DFT results

## W-Mn-Rh compound WMnRh₆ [P4/mmm]
DFT (r2SCAN) results
formation energy: -0.28 eV per atom

## Y-Co-Al compound Y₂CoAl [P4/mmm]
DFT (r2SCAN) results
field gradient Vzz (Al): -1.12 ×10²¹ V/m²
field gradient's asymmetry (Al): 0.00
quadrupole coupling size (Al): 3.98 MHz
highest NQR line (Al): 1.19 MHz

## hexagonal Fe₇C₃, (10-10) surface, terminated by Fe over 2 Fe
DFT (r2SCAN) results
tensile surface stress averaged over directions: 2.6 N/m

## 4H-SiC, Ta-on-C substitution, site 2a at 0 0 0.19
r2SCAN with HSE06 band edges results
emission width at 300 K (electron capture at charge +2): 0.42 eV